DFT results

When In2Ta3Se6 [P-6m2] is calculated with r2SCAN+rVV10, the E$_{hull}$ is 17 meV/atom, the crystal binding energy relative to isolated atoms is 5.01 eV atom⁻¹, the density of states at the Fermi level is 0.29 per eV per atom, the bare electronic specific heat coefficient γ is 7.5 mJ/(mol K²), the calculated density is 8.35 g/cm3 and the formation energy with SOC is -0.779 eV atom⁻¹.
We ran DFT-r2SCAN on Pd$_8$ZnSe$_2$ [Cm] and found that its E$_{hull}$ is 67 meV/atom, its crystal binding energy relative to isolated atoms is 3.80 eV atom⁻¹, its density of states at the Fermi level is 0.45 per eV per atom, its bare electronic specific heat coefficient γ is 11.7 mJ/(mol K²) and its calculated density is 10.37 g/cm3.
We ran r2SCAN+U on BaEuVO$_4$ [C2] and found that its E$_{hull}$ is 38 meV/atom, its density of states at the Fermi level is 0.58 per eV per atom, its bare electronic specific heat coefficient γ is 9.52 mJ/(mol K²) and its calculated density is 6.90 g/cm3.
We ran r2SCAN+rVV10 on amorphous IGTO (Sn:In:Ga = 38:36:26) (remark: a learned potential made the glass) and found that its vibrational entropy (300 K) is 2.45 k_B per atom and its zero-point energy is 66.6 meV/atom.